Simulation summary

Compound	Functional	Interlayer distance at the interface [Å]
baddeleyite-structured ZrO2(001) with an Ir(111) overlayer	r2SCAN+rVV10	1.96